Simulation summary

* CuSrSb in P6₃/mmc: r²SCAN adsorption energy of H2O by r2SCAN -1.00 eV, adsorption energy of NH3 by r2SCAN -0.83 eV, adsorption energy of H2O less that of NH3 by r2SCAN -0.168 eV